Computed values

r2SCAN run on NiSbSe (P2_13) finished: nickel 3d density of states at the Fermi energy per eV per nickel atom = 0.69, antimony 5s density of states at the Fermi energy per eV per antimony atom = 0.087, antimony 5p density of states at the Fermi energy per eV per antimony atom = 0.21, selenium 4p density of states at the Fermi energy per eV per selenium atom = 0.32
r2SCAN run on Ta-Rh-Ir compound Ta6RhIr5 (Immm) finished: tantalum 5d density of states at the Fermi energy per eV per tantalum atom = 0.86, rhodium 4d density of states at the Fermi energy per eV per rhodium atom = 0.37, iridium 5d density of states at the Fermi energy per eV per iridium atom = 0.36
r2SCAN run on Ba-Au-In compound BaAu4In4 (P4_2/nmc) finished: barium 5d density of states at the Fermi energy per eV per barium atom = 0.63, gold 5d density of states at the Fermi energy per eV per gold atom = 0.085, indium 5s density of states at the Fermi energy per eV per indium atom = 0.10, indium 5p density of states at the Fermi energy per eV per indium atom = 0.50
r2SCAN run on Mg2Pd4CuSb (R-3m) finished: palladium 4d density of states at the Fermi energy per eV per palladium atom = 0.23, copper 3d density of states at the Fermi energy per eV per copper atom = 0.10, antimony 5s density of states at the Fermi energy per eV per antimony atom = 0.058, antimony 5p density of states at the Fermi energy per eV per antimony atom = 0.58
r2SCAN run on Ac2Zn6Si3 (P-62m) finished: actinium 6d density of states at the Fermi energy per eV per actinium atom = 0.18, actinium 5f density of states at the Fermi energy per eV per actinium atom = 0.030, zinc 3d density of states at the Fermi energy per eV per zinc atom = 0.003, silicon 3p density of states at the Fermi energy per eV per silicon atom = 0.049
r2SCAN run on Y2Pd2Zn15 (R-3m) finished: yttrium 4d density of states at the Fermi energy per eV per yttrium atom = 1.09, palladium 4d density of states at the Fermi energy per eV per palladium atom = 0.22, zinc 3d density of states at the Fermi energy per eV per zinc atom = 0.009
r2SCAN run on praseodymium rhodium phosphide (PrRh2P2) (P4/nmm) finished: praseodymium 5d density of states at the Fermi energy per eV per praseodymium atom = 0.54, rhodium 4d density of states at the Fermi energy per eV per rhodium atom = 0.54, phosphorus 3p density of states at the Fermi energy per eV per phosphorus atom = 0.25
r2SCAN run on HfZrTiNiPd3As4 (Pm) finished: hafnium 5d density of states at the Fermi energy per eV per hafnium atom = 0.11, zirconium 4d density of states at the Fermi energy per eV per zirconium atom = 0.13, titanium 3d density of states at the Fermi energy per eV per titanium atom = 0.30, nickel 3d density of states at the Fermi energy per eV per nickel atom = 0.14, palladium 4d density of states at the Fermi energy per eV per palladium atom = 0.056, arsenic 4s density of states at the Fermi energy per eV per arsenic atom = 0.003
r2SCAN run on Y-Ir-Zn compound YIr4Zn8 (I4/mmm) finished: yttrium 4d density of states at the Fermi energy per eV per yttrium atom = 0.66, iridium 5d density of states at the Fermi energy per eV per iridium atom = 0.41, zinc 3d density of states at the Fermi energy per eV per zinc atom = 0.013
r2SCAN+U+rVV10 run on rubidium lithium manganese bromide (Rb4LiMn3Br12) (Im-3m) finished: manganese 3d density of states at the Fermi energy per eV per manganese atom = 0.34, bromine 4p density of states at the Fermi energy per eV per bromine atom = 0.27
r2SCAN run on Sc8CSe3S3 (R-3m) finished: scandium 3d density of states at the Fermi energy per eV per scandium atom = 0.85, carbon 2p density of states at the Fermi energy per eV per carbon atom = 0.030, selenium 4p density of states at the Fermi energy per eV per selenium atom = 0.066, sulfur 3p density of states at the Fermi energy per eV per sulfur atom = 0.049
r2SCAN run on Ca7Tl3N2 (Cmmm) finished: calcium 3d density of states at the Fermi energy per eV per calcium atom = 0.26, thallium 6s density of states at the Fermi energy per eV per thallium atom = 0.018, thallium 6p density of states at the Fermi energy per eV per thallium atom = 0.91, nitrogen 2p density of states at the Fermi energy per eV per nitrogen atom = 0.082
r2SCAN run on Mn-Pt-Al compound Mn3Pt12Al (P4/mmm) finished: manganese 3d density of states at the Fermi energy per eV per manganese atom = 0.20, platinum 5d density of states at the Fermi energy per eV per platinum atom = 0.80, aluminum 3p density of states at the Fermi energy per eV per aluminum atom = 0.094
r2SCAN run on Rb2Au3 (Immm) finished: gold 5d density of states at the Fermi energy per eV per gold atom = 0.038
r2SCAN run on Ti5AuIn4 (P4/mmm) finished: titanium 3d density of states at the Fermi energy per eV per titanium atom = 0.96, gold 5d density of states at the Fermi energy per eV per gold atom = 0.11, indium 5s density of states at the Fermi energy per eV per indium atom = 0.010, indium 5p density of states at the Fermi energy per eV per indium atom = 0.094
r2SCAN run on Ba-Zn-In compound Ba4ZnIn3 (P4/mmm) finished: barium 5d density of states at the Fermi energy per eV per barium atom = 0.59, zinc 3d density of states at the Fermi energy per eV per zinc atom = 0.003, indium 5s density of states at the Fermi energy per eV per indium atom = 0.047, indium 5p density of states at the Fermi energy per eV per indium atom = 0.93
r2SCAN run on Pd5AuIn3 (P63/mcm) finished: palladium 4d density of states at the Fermi energy per eV per palladium atom = 0.22, gold 5d density of states at the Fermi energy per eV per gold atom = 0.11, indium 5s density of states at the Fermi energy per eV per indium atom = 0.058, indium 5p density of states at the Fermi energy per eV per indium atom = 0.41
r2SCAN run on Li-Zn-Al compound Li4ZnAl3 (P-4m2) finished: zinc 3d density of states at the Fermi energy per eV per zinc atom = 0.007, aluminum 3p density of states at the Fermi energy per eV per aluminum atom = 0.33
r2SCAN run on Y-Sc-Pd-Ga compound YScPd4Ga2 (P-6m2) finished: yttrium 4d density of states at the Fermi energy per eV per yttrium atom = 0.67, scandium 3d density of states at the Fermi energy per eV per scandium atom = 0.77, palladium 4d density of states at the Fermi energy per eV per palladium atom = 0.16, gallium 4s density of states at the Fermi energy per eV per gallium atom = 0.043, gallium 4p density of states at the Fermi energy per eV per gallium atom = 0.76